First-principles data

cubic SnPdMgLi in F-43m / DFT (r2SCAN) / density of states at the Fermi level 0.26 per eV per atom
ScZrPdZn in P4mm / DFT (r2SCAN) / density of states at the Fermi level 0.61 per eV per atom
tetragonal CrRaS2 in P4/nmm / r2SCAN+rVV10 / density of states at the Fermi level 0.097 per eV per atom
cubic Au6Ca2Si in Fm-3m / DFT (r2SCAN) / density of states at the Fermi level 0.32 per eV per atom
tetragonal InMgAg2Se4 in I-4 / r2SCAN+rVV10 / density of states at the Fermi level 0.78 per eV per atom
orthorhombic AlCu2Pt5 in Pbam / DFT (r2SCAN) / density of states at the Fermi level 0.55 per eV per atom
cubic SnAuTe in P213 / r2SCAN+rVV10 / density of states at the Fermi level 0.36 per eV per atom
orthorhombic Ga2AuCuLa in Imm2 / DFT (r2SCAN) / density of states at the Fermi level 0.57 per eV per atom
tetragonal SnGaAg2 in P4/mmm / DFT (r2SCAN) / density of states at the Fermi level 0.30 per eV per atom
Sr2Pd3Sn2 in C2/m / DFT (r2SCAN) / density of states at the Fermi level 0.30 per eV per atom
Ti2Cr2AlC3 in P63/mmc / DFT (r2SCAN) / density of states at the Fermi level 0.20 per eV per atom
orthorhombic VMgB4 in Immm / DFT (r2SCAN) / density of states at the Fermi level 0.083 per eV per atom